First-principles data

orthorhombic GeTe₂ (space group Fdd2); r2SCAN+rVV10; unit-cell volume 2628 Å³; number of formula units Z 24; volume per atom 36.50 Å³
RbNaSiF6 (space group P42/mmc); r2SCAN; unit cell volume (Z = 2) 265.1 Å³; volume per atom 14.73 Å³
rhombohedral NaNbO₃ (space group R3c); PET-OMat-S (machine-learned potential); unit cell volume (hexagonal axes, 30 atoms) 377.6 Å³
rhombohedral Na₂MnSnBr₆ (space group R3); PBEsol; unit cell volume (hexagonal axes, 30 atoms) 873.2 Å³
monoclinic Ba₃Hf₂MoO₉ (space group C2/m); r2SCAN+U; volume of the conventional unit cell 428.4 Å³; number of formula units Z 2
VCr2 (space group I4/mmm); r2SCAN; unit-cell volume (Z = 2) 76.44 Å³
monoclinic LiTaI₆ (space group C2/m); PET-OMat-S+D3(BJ) (machine-learned potential); cell volume 559.3 Å³; number of formula units Z 2; volume per atom 34.96 Å³
tetragonal RuRhPt₂ (space group P4/mmm); PBEsol; conventional cell volume (Z = 1) 56.74 Å³
cubic Cu (space group Fm3̄m); revTPSS; volume of the conventional unit cell 45.00 Å³; number of atoms in the cell 4
monoclinic Mn₃V₃O₈ (space group C2/m); r2SCAN; cell volume 304.9 Å³; number of formula units Z 2
orthorhombic Ca₂Rh₃Sn₅ (space group Cmc2₁); r2SCAN; cell volume V 850.0 Å³; number of formula units Z 4
monoclinic HfTaO₃N (space group P2₁); HSE06; volume of the unit cell 129.2 Å³; number of formula units Z 2
tetragonal W₃Si₄ (space group I4/mmm); r2SCAN; cell volume 192.2 Å³; number of formula units Z 2; volume per atom 13.73 Å³
Ca3Ni7C2 (space group R-3m); r2SCAN; cell volume V (hexagonal axes, Z = 3) 469.1 Å³; volume per atom 13.03 Å³
rhombohedral S; r2SCAN0; unit-cell volume (hexagonal axes, 18 atoms) 464.4 Å³
monoclinic Al₂SiGeTe₆ (space group Cm); r2SCAN+rVV10; unit-cell volume 591.3 Å³; number of formula units Z 2
cubic YGa₁₂ (space group Fm3̄m); PET-MAD-S 1.6 (machine-learned potential); volume of the unit cell (Z = 4) 1154 Å³; volume per atom 22.19 Å³
CaIn5Pb2 (space group P4/mmm); r2SCAN; unit cell volume (Z = 1) 220.3 Å³
triclinic Mg₄ZrSnSi₂N₈ (space group P1); revTPSS; unit cell volume 198.4 Å³; number of atoms in the cell 16
GdY5Ag4Al2 (space group I4/mmm); PBEsol; unit-cell volume 552.6 Å³; number of formula units Z 2
fcc Ti; EAM (force field); unit cell volume 71.72 Å³; number of atoms in the cell 4
hexagonal TiIrGe (space group P6̄m2); r2SCAN; cell volume V (Z = 1) 44.91 Å³; volume per atom 14.97 Å³
orthorhombic SnZr₂SiO₈ (space group Cmm2); PBEsol; unit-cell volume 270.3 Å³; number of atoms in the cell 24; volume per atom 11.26 Å³
monoclinic BaSr₆Mg₂ (space group C2/m); r2SCAN; volume of the conventional unit cell (Z = 2) 887.6 Å³